Within r2SCAN and r2SCAN+rVV10, orthorhombic HoSI [Pmmn] is found to have an electronic permittivity of 4.59, an ionic permittivity of 4.46, a refractive index of 2.14, a birefringence of 0.221, a reflectance below the gap of 0.132 and an electronic polarisability of 13.0 Å³ per formula unit.

CuZnIn2 [P63/mmc] was studied in HSEsol, where its density of states within about 0.2 eV of the Fermi level equals 0.310 states/eV per atom.

Within r²SCAN, tetragonal PtCuAl₄ [P4/mmm] is found to have an electrons per atom (filled shells, Pt 5d) of 9.1, a band centre from the Fermi level (filled shells, Pt 5d) of -4.49 eV, an electrons per atom (filled shells, Cu 3d) of 9.7, a band centre from the Fermi level (filled shells, Cu 3d) of -4.09 eV, an electrons per atom (filled shells, Al 3p) of 2.1 and a band centre from the Fermi level (filled shells, Al 3p) of -3.64 eV.

hexagonal InGaO₃ [P6₃/mmc] was studied in BLYP, where its formation energy equals -1.69 eV per atom.

LaVO4 [I41/a] was studied in r²SCAN, where its highest polar longitudinal frequency equals 913 cm-1.

tetragonal BaPb₃O₄ [I4mm] (uniaxially strained by +0.75% along [100]) was studied in PBEsol (remark: without LO-TO splitting), where its highest zone-center phonon frequency equals 444 cm⁻¹.

The (100) surface of CuTiRuO6 [P42nm] was studied in r²SCAN, where its work function equals 6.99 eV.

orthorhombic Fe₃Pd₄Au [Pmma] was studied in r2SCAN + spin-orbit coupling, where its spin magnetisation equals 1.11 T.

LiV3O6 [R3] was studied in HSE06, where its theoretical band gap equals 1.19 eV.

monoclinic Bi₂MgNiO₆ [P2₁/c] was studied in r2SCAN+U (remark: has imaginary modes; may be too low, without LO-TO splitting), where its highest phonon frequency equals 537 cm-1.

Within r²SCAN, cubic La₄AgGa₁₂ [Im3̄m] is found to have a bulk modulus of 71 GPa.

trigonal SrMgAu₂Si₂ [P3̄m1] was studied in r²SCAN, where its field gradient Vzz (Sr) equals -0.55 ×10²¹ V/m², its field gradient's asymmetry (Sr) equals 0.00, its quadrupole coupling size (Sr) equals 4.03 MHz, its highest NQR line (Sr) equals 0.672 MHz, its field gradient Vzz (Mg) equals 0.47 ×10²¹ V/m² and its field gradient's asymmetry (Mg) equals 0.00.

hexagonal LaTeF [P6̄m2] was studied in r²SCAN, where its bulk over shear modulus equals 1.90, its longitudinal sound speed equals 4.40 km/s, its transverse sound speed equals 2.45 km/s, its mean sound speed equals 2.72 km/s, its Debye temperature equals 280 K and its minimum lattice thermal conductivity equals 0.61 W/(m K).

A statistically disordered mixed crystal of Nb₀.₅Ta₁.₅GaC [P6₃/mmc] was studied in r²SCAN, where its mean nearest neighbour distances (Ta–C) equals 2.17 Å and its mean nearest neighbour distances (Nb–C) equals 2.19 Å.

As₉Ge₁₁P₁₂Se₆₈ glass was studied in r2SCAN with HSE06's shift (remark: a learned potential made the glass), where its refractive index at 1550 nm equals 2.679.

cubic perovskite potassium magnesium hydride (at 300 kelvin) was studied in r²SCAN, where its median free path (heat carriers) equals 74 nm, its median speed (heat carriers) equals 4.0 km/s and its median lifetime (heat carriers) equals 14 ps.

LaAgW2O8 [I-4] was studied in r2SCAN+rVV10, where its formation energy equals -2.49 eV per atom.

tetragonal AgZnVO₄ [I4̄] was studied in PBEsol+U, where its volume equals 15.0 Å³ per atom.

triclinic MnSb₂F₁₂ [P1̄] was studied in r2SCAN+U+rVV10, where its net magnetic moment equals 0.00 μB per atom.

tetragonal SrAuZn₂Si [I4mm] was studied in r²SCAN, where its field gradient Vzz (Sr) equals 4.66 ×10²¹ V/m², its field gradient's asymmetry (Sr) equals 0.00, its quadrupole coupling size (Sr) equals 34.4 MHz, its highest NQR line (Sr) equals 5.73 MHz, its field gradient Vzz (Zn) equals 2.48 ×10²¹ V/m² and its field gradient's asymmetry (Zn) equals 0.01.

A (112)-oriented surface of monoclinic LaNdRhIrO₆ [P2₁] was studied in r²SCAN (remark: may be polar), where its surface energy equals 1.67 J/m².

Free holes in trigonal Ca₄Bi₂O₉ [P3̄c1] was studied in r2SCAN + spin-orbit coupling, where its Seebeck coefficient at 300 K (doping 1e+18 per cm³) equals 703 μV/K, its Seebeck coefficient at 300 K (doping 1e+19 per cm³) equals 505 μV/K and its Seebeck coefficient at 300 K (doping 1e+20 per cm³) equals 307 μV/K.

Within r²SCAN, a (103)-oriented surface of tetragonal Sr₂MgMn₂As₂O₂ [I4/mmm] is found to have a surface energy of 0.95 J/m².

Within PBEsol, triclinic CsSe₃ [P1̄] is found to have a hole mass (harmonic mean over directions) of 1.726 m_e.

Within r²SCAN, F substituting for O next to Zr substituting for Y in bixbyite yttrium(III) oxide is found to have a transition level above valence band (+2/+1) of 3.76 eV, a transition level above valence band (+1/0) of 3.96 eV, a transition level above valence band (0/-1) of 4.51 eV and a transition level above valence band (-1/-2) of 4.80 eV.

Within r²SCAN, tetragonal TiCoAl₂ [P4/mmm] is found to have a shear modulus of 91.4 GPa, a Young's modulus of 221 GPa, a Poisson ratio of 0.21, a density of 4.84 g/cm³, a hydrostatic bulk modulus of 127 GPa and a universal anisotropy index of 0.81.

A single scandium impurity atom in cubic Ta₃Ni₂₀B₆ [Fm3̄m] was studied in r²SCAN (remark: it replaces Ta; with a chemical potential of -1.67 eV for the replaced atom), where its heat of solution from its element equals -2.23 eV.

ErGa2 on Si(110) was studied in r²SCAN, where its interface energy equals 0.84 J/m².

Within DD-RSH-CAM, Au on C's site in C [Fd-3m] is found to have a transition level above valence band (-1/-2) of 4.82 eV and a transition level below conduction band (-1/-2) of 0.75 eV.

orthorhombic CaAu₂ [Imma] was studied in r²SCAN, where its colour CIELAB (L*) equals 79, its colour CIELAB (a*) equals -7, its colour CIELAB (b*) equals 1 and its colour CIELAB (C*) equals 7.

monoclinic CaCeY₂N₄ [P2/m] was studied in r2SCAN + spin-orbit coupling, where its valence spin splitting equals 0.00 meV, its valence spin splitting coefficient α equals 0.00 eV Å, its conduction spin splitting equals 0.00 meV and its conduction spin splitting coefficient α equals 0.00 eV Å.

Within r2SCAN+rVV10, PrTeCl [P4/nmm] is found to have an elastic constant (C11) of 98.7 GPa, an elastic constant (C12) of 52.1 GPa, an elastic constant (C13) of 42.8 GPa, an elastic constant (C33) of 118 GPa, an elastic constant (C44) of 30.7 GPa and an elastic constant (C66) of 49.3 GPa.